DFT results

According to r2SCAN+rVV10, amorphous (Nb2O5)0.92(La2O3)0.08 (remark: a learned potential made the glass) has a mean coordination of the cations of 5.761, a mean bond length of 2.007 Å and a formation energy of -2.915 eV/atom.